- Ta2SiP3 (P-4m2): DFT-PBEsol unit cell volume 88.12 Å³, number of atoms in the cell 6, volume per atom 14.69 Å³
- SnMo3S5Se3 (P3m1): optB88-vdW unit cell volume (Z = 1) 249.4 Å³